{"compound": "Ca in a 8 nm thick Al₁Ga₁₈In₁₇N₃₆ layer", "method": "HSE06 configuration-coordinate curves, with band edges from PBE+U shifted to HSE06", "activation energy for electron capture [eV]": 0.276}